Calculated properties

Crystal  Space group  Method  Remark  Result
trigonal TlFeNpO6  P-31c, #163  r2SCAN meta-GGA  -  formation energy relative to the convex hull 54 meV atom⁻¹; E_coh 5.08 eV/atom; crystallographic density Dx 8.40 g/cm³; heat of formation with spin-orbit effects included -1.973 eV/atom
Zn3In2Te6  R3  r2SCAN+SOC  The undoped crystal's own electrons and holes change the coefficient by 10 μV/K or more up to 10¹⁸ per cm³ at 900 K, and the second set's often at heavier doping and lower temperature too. Those values hang on the gap, and on giving electrons and holes the same relaxation time. r2SCAN usually makes a gap too narrow. HSE06 gives these bands a gap of 1.25 eV  intrinsic σ/τ along the a axis at 600 K 0.00031 ×10¹⁸ per Ω m s; intrinsic σ/τ along the a axis at 900 K 0.013 ×10¹⁸ per Ω m s; σc/τ (undoped, 600 K) 0.00020 ×10¹⁸ per Ω m s; σc/τ (undoped, 900 K) 0.0080 ×10¹⁸ per Ω m s